Calculated properties

With r2SCAN+rVV10, we obtain for monolayer PdSe2 on HfSiS an unrelaxed W_sep of 0.282 J m-2, a sheet-to-surface distance of 3.09 angstrom, a work function Φ of the contact of 4.77 eV and a vacuum-level shift ΔE_vac upon sheet adsorption of -0.0116 eV.
Calculations on molybdenum ditelluride monolayer supported on tantalum(100) with r2SCAN+rVV10 (remark: the sheet didn't stay whole) yield an unrelaxed W_sep of 1.97 J m-2, a sheet-to-surface distance of 2.55 angstrom, a work function Φ of the contact of 3.94 eV and a vacuum-level shift ΔE_vac upon sheet adsorption of 0.307 eV.
With r2SCAN+rVV10, we obtain for monolayer ZrSe2 on Re(10-10) (remark: the sheet didn't stay whole) an unrelaxed W_sep of 2.01 J m-2, a sheet-to-surface distance of 1.89 angstrom, a work function Φ of the contact of 4.84 eV and a vacuum-level shift ΔE_vac upon sheet adsorption of 0.137 eV.
With r2SCAN+rVV10, we obtain for germanium monosulfide monolayer supported on silver(100) an unrelaxed W_sep of 0.897 J m-2, a sheet-to-surface distance of 2.539 angstrom, a work function Φ of the contact of 4.306 eV and a vacuum-level shift ΔE_vac upon sheet adsorption of -0.218 eV.
Calculations on monolayer SnSe on TiN(100) with r2SCAN+rVV10 (remark: the sheet didn't stay whole) yield an unrelaxed W_sep of 1.02 J m-2, a sheet-to-surface distance of 2.83 angstrom, a work function Φ of the contact of 2.83 eV and a vacuum-level shift ΔE_vac upon sheet adsorption of 0.496 eV.
With r2SCAN+rVV10, we obtain for tin diselenide monolayer supported on titanium disulfide an unrelaxed W_sep of 0.245 J m-2, a sheet-to-surface distance of 3.314 angstrom, a work function Φ of the contact of 6.003 eV and a vacuum-level shift ΔE_vac upon sheet adsorption of -0.209 eV.
Calculations on phosphorene monolayer supported on titanium nitride (110) with r2SCAN+rVV10 (remark: the sheet didn't stay whole) yield an unrelaxed W_sep of 1.814 J m-2, a sheet-to-surface distance of 2.452 angstrom, a work function Φ of the contact of 3.061 eV and a vacuum-level shift ΔE_vac upon sheet adsorption of 1.329 eV.
With r2SCAN+rVV10, we obtain for gallium telluride monolayer supported on niobium(110) an unrelaxed W_sep of 1.34 J m-2, a sheet-to-surface distance of 2.55 angstrom, a work function Φ of the contact of 4.69 eV and a vacuum-level shift ΔE_vac upon sheet adsorption of -0.520 eV.
With r2SCAN+rVV10, we obtain for molybdenum diselenide monolayer supported on niobium(110) an unrelaxed W_sep of 1.724 J m-2, a sheet-to-surface distance of 2.378 angstrom, a work function Φ of the contact of 4.611 eV and a vacuum-level shift ΔE_vac upon sheet adsorption of -0.114 eV.
Calculations on zirconium triselenide monolayer supported on bismuth(01-12) with r2SCAN+rVV10 (remark: the sheet didn't stay whole) yield an unrelaxed W_sep of 0.554 J m-2 and a work function Φ of the contact of 4.188 eV.
With r2SCAN+rVV10, we obtain for MoSi2N4 monolayer supported on lead(111) an unrelaxed W_sep of 0.318 J m-2, a sheet-to-surface distance of 3.56 angstrom, a work function Φ of the contact of 3.791 eV and a vacuum-level shift ΔE_vac upon sheet adsorption of -0.171 eV.
With r2SCAN+rVV10, we obtain for gallium selenide monolayer supported on niobium(110) (remark: the sheet didn't stay whole) an unrelaxed W_sep of 3.436 J m-2, a sheet-to-surface distance of 2.188 angstrom, a work function Φ of the contact of 4.710 eV and a vacuum-level shift ΔE_vac upon sheet adsorption of 0.014 eV.